We ran PET-OMat-S (machine-learned potential) on BaHSeI (space group Cmc21, no. 36) and found that its cell volume is 594.3 Å³, its number of atoms in the cell is 16 and its volume per atom is 37.14 Å³.